DD-RSH-CAM gives the point defect Cr_C in 4H-SiC [P6_3mc] (crystallographic site 2a located at 0, 0, 0.19) (remark: further charges may be stable) a transition level above valence band (+1/0) of 2.60 eV and a transition level below conduction band (+1/0) of 0.76 eV. When SiC (4H, P63mc) is measured, the defect level below the conduction band is 0.15 eV (for Cr, donor) and the defect level below the conduction band is 0.74 eV (for Cr, donor).
r2SCAN+rVV10 predicts that Sn2Y6SbSe3 [C2/m] has a shear modulus of 41.4 GPa, a Young's modulus of 103 GPa, a Poisson ratio of 0.24, a density of 5.81 g/cm³, a hydrostatic bulk modulus of 67.0 GPa and a universal anisotropy index of 0.95.
vdW-DF2 predicts that Mn2Pd3Al [P4mm] (no spin) has a density of states within about 0.4 eV of the Fermi level of 1.420 states/eV per atom.
DFT-r2SCAN gives PdCo2Y5 [I4/mcm] a volume of 23.5 Å³/atom.
rMS-RPBEl predicts that W3Hg [Pm-3n] has a volume of 16.5 Å³/atom.
DFT-r2SCAN gives Ba2Au4In3Bi [P-4m2] a resistivity times mean free path along worst axis of 53.2 ×10⁻¹⁶ Ω m².
DFT-r2SCAN predicts that Al2CuAgO4 [P-6m2] (at T = 300 K) has a cubic forces at classical thermal displacements percent of harmonic of 14, a four phonon percent of heat carrying phonons scattering of 8 and a tunnelling percent of conductivity of 1.
MACE-MPA-0+D3(BJ) (machine-learned potential) gives BaPbHgO2Cl2 [Cm] a bulk modulus of 36 GPa.
r2SCAN+U shifted to the HSE06 gap predicts that FrNiP3O9 [R32] has a refractive index at 589 nm (across c) of 1.58 and a refractive index at 589 nm (along c) of 1.56.
HSE06+SOC predicts that Sn4RuMg [I4/mcm] has a undoped conductivity over relaxation time (300 K) of 140 ×10¹⁸ per Ω m s, a undoped conductivity over relaxation time (600 K) of 150 ×10¹⁸ per Ω m s and a undoped conductivity over relaxation time (900 K) of 160 ×10¹⁸ per Ω m s.
DFT-r2SCAN gives Co3NbV2 [P4/mmm] (remark: doubtful: it relaxed to a cell whose proportions differ from the given one's by over 8%; without LO-TO splitting) a top optical phonon of 297 cm-1.
DFT-r2SCAN gives Nb5Ge [Cmmm] a volume of 17.5 Å³/atom.